DFT results

Task: estimate the DFT-r2SCAN result for CsCl-type RhY.
Answer: net moment 0.00 μB/formula unit

Task: estimate the r2SCAN+U result for pyrochlore-type WO$_{3}$.
Answer: magnetic moment per formula unit 0.00 μB